Calculated properties

[PET-OMAD-S (machine-learned potential)] BaAg2As2 (I4/mmm, tetragonal): volume of the unit cell (10 atoms) = 226.6 Å³
[r2SCAN meta-GGA] Pb2P3O10 (Cm): unit cell volume = 398.1 Å³, number of atoms in the cell = 30, volume per atom = 13.27 Å³
[PET-MAD-S 1.6 (machine-learned potential)] MgZn2Se3 (P63mc): unit cell volume (12 atoms) = 287.2 Å³, volume per atom = 23.93 Å³
[DFT (PBEsol)] Cs2NbF4 (I4/mmm, tetragonal): conventional cell volume (14 atoms) = 271.4 Å³